Q: What does PBEsol give for the Au-Pd-Ni-Sn compound AuPd4NiSn2 (Amm2, No. 38)?
A: The volume of the unit cell (16 atoms) is 249.8 Å³.

Task: estimate the PBEsol result for BBiGa3P3 (Amm2, No. 38).
Answer: volume of the unit cell 321.7 Å³ and number of atoms in the cell 16

Q: What does PBEsol give for Fe7Co5Ni2 (P2/m)?
A: The volume of the unit cell (14 atoms) is 153.4 Å³.

Q: What does HSE06 give for CoIrPt4Al8 (C2/m)?
A: The volume of the unit cell is 414.3 Å³ and the number of formula units Z is 2.

Task: estimate the r2SCAN result for NaSbTeO6 (Pnn2).
Answer: volume of the unit cell (18 atoms) 227.7 Å³

Q: What does SevenNet-l3i5 (machine-learned potential) give for CdBe2HgTe4 (I-4)?
A: The volume of the unit cell is 467.9 Å³ and the number of formula units Z is 2.

Q: What does r2SCAN give for the Nb-V compound Nb3V (Cmcm, No. 63)?
A: The volume of the unit cell is 269.8 Å³ and the number of formula units Z is 4.

Q: What does MACE-MPA-0 (machine-learned potential) give for yttrium aluminum oxide (YAl3O6) (R3, No. 146)?
A: The volume of the unit cell (hexagonal axes) is 296.8 Å³ and the number of formula units Z is 3.

Task: estimate the LDA result for Pb3S8Si (R-3m, No. 166).
Answer: volume of the unit cell (hexagonal axes, 36 atoms) 836.3 Å³

Q: What does r2SCAN give for Au5SnAs2 (Immm)?
A: The volume of the unit cell is 319.4 Å³ and the number of formula units Z is 2.

Task: estimate the r2SCAN result for beta-cobalt aluminide.
Answer: volume of the unit cell 22.76 Å³, number of formula units Z 1 and volume per atom 11.38 Å³

Q: What does r2SCAN give for the Ca-Sc-Au-In compound CaSc2Au4In (R-3m, No. 166)?
A: The volume of the unit cell (hexagonal axes, 24 atoms) is 485.3 Å³.

Q: What does r²SCAN+SOC give for tantalum aluminum germanide (Ta4AlGe) (I422, No. 97)?
A: The volume of the unit cell (12 atoms) is 202.0 Å³.

Task: estimate the WC result for SnPb3Te4 (Pm-3m).
Answer: volume of the unit cell (Z = 1) 267.4 Å³

Q: What does PET-OMat-S (machine-learned potential) give for the Fe-Co-Pd compound Fe6CoPd (Amm2, No. 38)?
A: The volume of the unit cell is 196.0 Å³, the number of formula units Z is 2 and the volume per atom is 12.25 Å³.

Task: estimate the rVV10 result for TiSnPtS6 (R3).
Answer: volume of the unit cell (hexagonal axes) 577.0 Å³, number of formula units Z 3 and volume per atom 21.37 Å³

Task: estimate the BEEF-vdW result for As3BiCa2Sr2Zn2 (Cm, No. 8).
Answer: volume of the unit cell (Z = 2) 552.6 Å³ and volume per atom 27.63 Å³

Q: What does PBE give for CeRh2In (I4/mmm)?
A: The volume of the unit cell (8 atoms) is 153.4 Å³ and the volume per atom is 19.17 Å³.

Q: What does MACE-MPA-0 (machine-learned potential) give for copper indium hafnium oxide (CuInHfO4) (Imma, No. 74) (remark: doubtful: the cells may differ in a second way, such as a distortion that only some of them made, so their differences needn't come from the stated change)?
A: The volume of the unit cell (Z = 4) is 355.2 Å³.

Q: What does LAK give for calcium metaborate (CaB2O4) (Cccm, No. 66)?
A: The volume of the unit cell is 271.2 Å³ and the number of formula units Z is 4.

Task: estimate the MACE-MPA-0 (machine-learned potential) result for monoclinic hafnium oxide.
Answer: volume of the unit cell 141.1 Å³ and number of atoms in the cell 12

Q: What does HSE06 give for Ba2CoCuN2 (Pmmm)?
A: The volume of the unit cell (Z = 1) is 117.0 Å³.

Task: estimate the r²SCAN+rVV10 result for barium aluminum germanide (BaAl2Ge2) (I4/mmm, No. 139).
Answer: volume of the unit cell (10 atoms) 234.5 Å³ and volume per atom 23.45 Å³

Task: estimate the r2SCAN result for scandium aluminum silicide (ScAl2Si) (I4/mmm, No. 139).
Answer: volume of the unit cell 133.2 Å³ and number of atoms in the cell 8